rev-vdW-DF2 run on Y2AuZn (P4/mmm), Cd substituting for Au, 1 in 8 finished: density of states within about 0.4 eV of the Fermi energy = 0.777 states/eV per atom
r²SCAN run on Ti4Co2Al3Ga3 (I4/mmm) finished: density of states within about 0.4 eV of the Fermi energy = 0.624 states/eV per atom, spin polarization near the Fermi level = -4.58 %, maximum zone-centre phonon frequency ω_max of the modelled cell = 346.9 1/cm, max. atomic spin moment m_s = 0.705 μB, formation energy referenced to the P4/mmm phases of Ti₂CoAl₃ and Ti₂CoGa₃ = -6.990 meV per atom
r²SCAN run on Sr₂Ru₃O₈ (C2/m) finished: density of states within about 0.4 eV of the Fermi energy = 0.280 states/eV per atom, spin polarization near the Fermi level = -89.39 %, max. atomic spin moment m_s = 1.307 μB
GGA-PBEsol run on Sc3HfSn2C2 (P3m1), neutral C vacancy (next to 3 Hf and 3 Sc), 32-atom cell finished: density of states within about 0.4 eV of the Fermi energy = 0.402 states/eV per atom
MVS run on AuSbTe₂ (Cmmm) finished: density of states within about 0.4 eV of the Fermi energy = 0.396 states/eV per atom
GGA-PBEsol run on Pd₈Si₂Bi (C2/m) finished: density of states within about 0.4 eV of the Fermi energy = 0.397 states/eV per atom
r²SCAN run on Sc₂Au₃In (P3̄m1), neutral indium-on-scandium antisite (InSc) (next to 8 Au, 3 In and 3 Sc), calculated in a cell of 36 atoms finished: density of states within about 0.4 eV of the Fermi energy = 0.444 states/eV per atom
r²SCAN run on MnRh₃Zn₄ (P4/mmm) finished: density of states within about 0.4 eV of the Fermi energy = 0.450 states/eV per atom, spin polarization near the Fermi level = -12.41 %, max. atomic spin moment m_s = 3.961 μB
r²SCAN-L run on Pt₂Si (I4/mmm), cadmium dopant on a silicon site (CdSi), 1-in-8 replacement (remark: doubtful: the cell's symmetry or starting geometry may have kept it from a lower structure) finished: density of states within about 0.4 eV of the Fermi energy = 0.371 states/eV per atom
BEEF-vdW run on Nb3Mo4 (R3m) finished: density of states within about 0.4 eV of the Fermi energy = 0.588 states/eV per atom
LDA run on Hf₃IrAu₂Al₃ (P31m), neutral hafnium-on-gold antisite (HfAu), calculated in a cell of 27 atoms finished: density of states within about 0.4 eV of the Fermi energy = 0.579 states/eV per atom
r²SCAN run on alpha-Ta2C (P-3m1), Ge substituting for Ta, 1 in 18 finished: density of states within about 0.4 eV of the Fermi energy = 0.245 states/eV per atom
r²SCAN run on rutile FeO₂ (remark: not the ground state; doubtful) finished: density of states within about 0.4 eV of the Fermi energy = 0.760 states/eV per atom, maximum zone-centre phonon frequency ω_max of the modelled cell = 800.7 1/cm
BLYP run on Ta₄Mo₃ (R3m), tungsten dopant on a molybdenum site (WMo) (next to 1 Mo and 7 Ta), 1-in-12 replacement finished: density of states within about 0.4 eV of the Fermi energy = 0.801 states/eV per atom
HSE run on YbSb2O4Cl (P4/mmm) finished: density of states within about 0.4 eV of the Fermi energy = 0.267 states/eV per atom
r²SCAN+rVV10 run on CdPtAgAu₅ (Immm) finished: density of states within about 0.4 eV of the Fermi energy = 0.308 states/eV per atom
AM05 run on LaRh₂Si₂O (I4/mmm) finished: density of states within about 0.4 eV of the Fermi energy = 0.417 states/eV per atom
GGA-PBEsol run on Ta₁₁NbCr₄ (Pm3̄m) finished: density of states within about 0.4 eV of the Fermi energy = 1.197 states/eV per atom
GGA-PBEsol run on Y₂Ru₃RhSi₄ (P4̄m2), neutral interstitial silicon (Siᵢ), calculated in a cell of 30 atoms finished: density of states within about 0.4 eV of the Fermi energy = 0.435 states/eV per atom
r²SCAN run on YGa4Al (Pmma), neutral Al-on-Ga antisite (next to 1 Al, 8 Ga and 3 Y), 48-atom cell finished: density of states within about 0.4 eV of the Fermi energy = 0.341 states/eV per atom
GGA-PBEsol run on ZrCrV4C2 (Amm2), 1 + 1 superlattice finished: density of states within about 0.4 eV of the Fermi energy = 0.735 states/eV per atom
GGA-PBEsol run on CePd₂Al₃In₅ (Cm), biaxially strained by -3% in the (100) plane finished: density of states within about 0.4 eV of the Fermi energy = 0.864 states/eV per atom, spin polarization near the Fermi level = 47.56 %, max. atomic spin moment m_s = 0.805 μB, E(ε) − E(0) = 15.23 meV per atom, mean biaxial stress (tension positive) = -4.155 GPa
vdW-DF3-opt2 run on NbPt₃ (I4/mmm), palladium dopant on a platinum site (PdPt) (site 1 of 2), with 16.7% palladium finished: density of states within about 0.4 eV of the Fermi energy = 0.542 states/eV per atom
r²SCAN run on Ti₂Rh₄NiPd (Cmmm) finished: density of states within about 0.4 eV of the Fermi energy = 0.849 states/eV per atom, formation energy referenced to the P4/mmm phases of TiRh₂Ni and TiRh₂Pd = 3.798 meV per atom
r²SCAN run on Ti4AuC2As (P-6m2), Ag substituting for Au, 1 in 4 finished: density of states within about 0.4 eV of the Fermi energy = 0.612 states/eV per atom
HSE run on La₂Pt₄Zn₃Al (P4̄m2), neutral vacancy on the zinc sublattice (VZn) (5-fold site), calculated in a cell of 30 atoms finished: density of states within about 0.4 eV of the Fermi energy = 0.434 states/eV per atom
BLYP run on Ba₂Cu₃O₅ (Cmmm) finished: density of states within about 0.4 eV of the Fermi energy = 0.298 states/eV per atom
r²SCAN run on Sc₃Ir₃BGe₂ (P31m), neutral germanium-on-iridium antisite (GeIr), calculated in a cell of 27 atoms finished: density of states within about 0.4 eV of the Fermi energy = 0.305 states/eV per atom
r²SCAN run on ZrAl₂ (P6/mmm) finished: density of states within about 0.4 eV of the Fermi energy = 0.404 states/eV per atom, maximum zone-centre phonon frequency ω_max of the modelled cell = 432.0 1/cm
HSE12s run on Ca₃Ta₂O₃Se₄ (P6₃), fixed Ca₃Ta₂O₃S₄ cell (remark: doubtful: the average over energy may be far from the value at the Fermi level itself, and can even change the other way) finished: density of states within about 0.4 eV of the Fermi energy = 0.218 states/eV per atom
SG4 run on ScNi6Si6 (P-31m) finished: density of states within about 0.4 eV of the Fermi energy = 0.528 states/eV per atom
HSE run on NiAs-type ScTe finished: density of states within about 0.4 eV of the Fermi energy = 0.528 states/eV per atom